Calculated properties

| compound | symmetry | method | result |
|---|---|---|---|
| Ti6W3Ni2Pd | Immm | DFT-HSE06 | unit cell volume (24 atoms) 354.5 Å³ |
| Ga2STe2 | Imm2, no. 44 | DFT-HSE06 | unit cell volume (Z = 2) 293.7 Å³ |